Calculated properties

crystal; symmetry; case; functional; remark; result
F₈GeSn₂; C2/m; -; r2SCAN+rVV10; "has imaginary modes; without LO-TO splitting"; highest optical phonon frequency at Γ 614 cm^-1
InNiRhY; F4̄3m; -; r²SCAN; -; "closest Ni–In contact distance 2.84 Å; closest Y–Ni contact distance 2.84 Å; closest Y–Rh contact distance 2.84 Å"
Ag₂Cl₈Sb; C2/m; 121Sb nuclear gamma resonance (NGR) spectrum; r2SCAN+rVV10; -; "Sb Mössbauer isomer shift with respect to InSb 3.10 mm/s; Sb quadrupole coupling constant 1.11 mm/s; V_zz at the Sb nucleus -2.53 ×10²¹ V/m²; EFG asymmetry parameter η at the Sb site 0.80"
MnPd₁₄Rh; Amm2; -; r²SCAN; -; E_form -0.07 eV/atom
La₂O₄Sr; Cmcm; mobile holes (h⁺); r2SCAN + SOC; -; "Seebeck coefficient at 600 K and a carrier concentration of 1e+18 cm⁻³ 795 μV/K; Seebeck coefficient at 600 K and a carrier concentration of 1e+19 cm⁻³ 597 μV/K; Seebeck coefficient at 600 K and a carrier concentration of 1e+20 cm⁻³ 398 μV/K; Seebeck coefficient at 600 K and a carrier concentration of 1e+21 cm⁻³ 200 μV/K"
Cl₂EuH₆N₂; C2/m; -; r2SCAN+rVV10; -; net spin moment 0.64 μB per atom
Co₃MnO₁₆P₄; Pm; -; r2SCAN+U; -; "calculated logarithmic volume derivative of the minimum direct bandgap 3.75 eV; volume dependence of the magnetic moment, ∂ln m/∂ln V 0.12; modulus of hydrostatic compression 60.2 GPa"
Cl₆CsTlV; C2; -; r2SCAN+U+rVV10; -; "E_hull 114 meV per atom; volumetric mass density 3.50 g/cc; ΔH_f (incl. SOC) -1.425 eV/atom"
Li₄Se₄Sn; Pnma; -; r2SCAN + SOC; -; "spin-orbit-induced spin splitting in the valence band 0.00 meV; spin-splitting parameter α of the valence band 0.00 eV Å; spin splitting Δ_CB 0.00 meV; spin-splitting strength α in the conduction band 0.00 eV Å"
P21/c As2S3(010) on F-43m CdS(110); -; -; r2SCAN+rVV10 with HSE06 band edges; -; "VBO (As₂S₃ relative to CdS) -0.10 eV; CBO (As₂S₃ relative to CdS) 0.49 eV"
As₄La₃Pd₄Sr; C2/m; -; r²SCAN; -; "volumetric mass density 7.497 g/cc; average nearest-neighbor distance 2.757 Å; unit-cell edge length a 18.08 Å; b 4.380 Å; lattice parameter c 7.580 Å; lattice angle β of the conventional cell 114.8 °"
Ba₂Ga₃Ni₄Si; P4̄m2; -; r²SCAN; -; "width of the energy range where the principal components of Re ε differ in sign 0.00 eV; average interband dielectric loss factor ε″ over the 800–2500 nm band 29"
CsFe2Cl6; C2; -; r2SCAN+U+rVV10; -; electron band mass 12.00 mₑ
Pd₂ScSi₂; Cmc2₁; -; r²SCAN; -; "Sc 3d orbital occupancy per atom 1.9; DOS-weighted average of E − E_F over occupied Sc 3d states -2.01 eV; Pd 4d orbital occupancy per atom 9.2; DOS-weighted average of E − E_F over occupied Pd 4d states -4.18 eV; Si 3p orbital occupancy per atom 3.0; DOS-weighted average of E − E_F over occupied Si 3p states -3.89 eV"
BaSe₄TiZn; P4/nbm; at 300 kelvin; r2SCAN+rVV10; -; "cubic force at classical thermal amplitudes (% of harmonic) 18; four-phonon scattering as a percentage of all scattering of heat-carrying phonons 8; coherences' conductivity κ_C as a percentage of total lattice thermal conductivity 6"
2H-AlN; -; Be_Al-Ge_Al; HSE; -; "total spin moment for q = +1 1 μB; total spin moment for q = 0 0 μB; total spin moment for q = -2 0 μB"
IrMg₄Ni; P4/mmm; -; r²SCAN; -; "Ni 3d contribution to N(E_F) in states per eV per Ni atom 0.61; Ir 5d contribution to N(E_F) in states per eV per Ir atom 0.26"
Ag₂Au₂GeO₄Sn; P1̄; 2/2 SL; SevenNet-l3i5 (machine-learned potential); -; bulk modulus B_0 57 GPa
CsS₄SiY; P2₁; -; r2SCAN+rVV10; -; "hole eff. mass (b direction) 1.1 mₑ; hole band mass in a direction inclined at 3° to [100] 2.7 mₑ; hole effective mass at 3° from the c* axis 24 mₑ"
Ag2Pd(NO2)4; P21/c; -; r²SCAN; -; "hole band mass in a direction inclined at 10° to [100] 3.4 mₑ; hole effective mass at 10° from the c* axis 8.7 mₑ; hole eff. mass (b direction) 9.0 mₑ"
LaNiZnSn2; P4/nmm; -; r²SCAN; -; "La 5d contribution to N(E_F) in states per eV per La atom 0.47; La 4f contribution to N(E_F) in states per eV per La atom 0.10; Ni 3d contribution to N(E_F) in states per eV per Ni atom 0.44; Zn 3d contribution to N(E_F) in states per eV per Zn atom 0.009; Sn 5s contribution to N(E_F) in states per eV per Sn atom 0.032; Sn 5p contribution to N(E_F) in states per eV per Sn atom 0.28"
Lu₂O₃(110) grown on cubic CdSe(110); -; -; r2SCAN+rVV10 with HSE06 band edges; -; "VBO (Lu₂O₃ relative to CdSe) -1.33 eV; CBO (Lu₂O₃ relative to CdSe) 3.00 eV"
Al₂S₃SeZn; Cm; -; r²SCAN; -; E_form -1.15 eV/atom
Al₄IrPd₃; R3; -; r²SCAN; -; bulk modulus B_0 180 GPa